Ta on the Hf site (Ta(Hf)) in ordered Hf0.5Zr0.5O2 (Pc) (ordered alloy structure) was studied in HSE (remark: some electrons of Ta_Hf(-4) may be the host's own; shallow levels aren't counted), where its most negative thermodynamically stable charge state equals -4 e.
Sr5Ag2Ga (I4/mcm) was studied in r²SCAN, where its bulk modulus B equals 25 GPa.
Fe6BC (Pmc21) was studied in r²SCAN, where its ⟨V_Bader⟩(Fe) equals 10.1 Å^3, its ⟨V_Bader⟩(B) equals 8.6 Å^3 and its ⟨V_Bader⟩(C) equals 8.9 Å^3.
NaGaO2 (Pna21) (at 600 K) was studied in r²SCAN, where its phonon frequency at 50% of cumulative κ_lat (grain size 100 nm) equals 76 cm⁻¹ and its phonon frequency at 90% of cumulative κ_lat (grain size 100 nm) equals 197 cm⁻¹.
Within DFT-LDA, the Pb3SnSe4(010) surface (C2/m) (d_slab = 8.6 Å) is found to have a surface IP of 4.74 eV.
Within r²SCAN, CdZn3O4 (Pmn21) is found to have a ΔE(VB1–VB2) of 0.00 eV.
Within r²SCAN, Er3CuSiS7 (P63) (remark: signs depend on the cell's orientation) is found to have a r33 of -1.35 pm/V, a r13 of 0.92 pm/V, a r51 of 0.10 pm/V and a r41 of -0.01 pm/V.
ScFe3Ge2 (P6/mmm) was studied in r²SCAN, where its atomic volume equals 14.5 Å^3/atom.